Calculations on Sn3Pd4Sr2As in P-4m2 with r2SCAN meta-GGA yield a Fermi-level DOS projected onto Sr 4d orbitals (per eV per Sr atom) of 0.38, a Fermi-level DOS projected onto Pd 4d orbitals (per eV per Pd atom) of 0.26, a Fermi-level DOS projected onto Sn 5s orbitals (per eV per Sn atom) of 0.060, a Fermi-level DOS projected onto Sn 5p orbitals (per eV per Sn atom) of 0.58, a Fermi-level DOS projected onto As 4s orbitals (per eV per As atom) of 0.051 and a Fermi-level DOS projected onto As 4p orbitals (per eV per As atom) of 0.33.
Calculations on BiPd9Zr2 in P4/mmm with r2SCAN meta-GGA yield a Fermi-level DOS projected onto Zr 4d orbitals (per eV per Zr atom) of 0.33, a Fermi-level DOS projected onto Pd 4d orbitals (per eV per Pd atom) of 0.17, a Fermi-level DOS projected onto Bi 6s orbitals (per eV per Bi atom) of 0.020 and a Fermi-level DOS projected onto Bi 6p orbitals (per eV per Bi atom) of 1.08.
Calculations on TiSc3C2Se2 in P3m1 with r2SCAN meta-GGA yield a Fermi-level DOS projected onto Sc 3d orbitals (per eV per Sc atom) of 0.47, a Fermi-level DOS projected onto Ti 3d orbitals (per eV per Ti atom) of 1.06, a Fermi-level DOS projected onto C 2p orbitals (per eV per C atom) of 0.058 and a Fermi-level DOS projected onto Se 4p orbitals (per eV per Se atom) of 0.059.
With r2SCAN meta-GGA, we obtain for Rh3YSi7 in R-3c a Fermi-level DOS projected onto Y 4d orbitals (per eV per Y atom) of 0.089, a Fermi-level DOS projected onto Rh 4d orbitals (per eV per Rh atom) of 0.11 and a Fermi-level DOS projected onto Si 3p orbitals (per eV per Si atom) of 0.083.